DFT results

As4 Se8 Si1 (space group F-43m, #216), Se vacancy, site 16e at 0.62 0.62 0.62, in the growth that favours it most by r2SCAN+rVV10 with HSE06 band edges (remark: further charges may be stable) -> formation energy (EF = Eg/2) 1.00 eV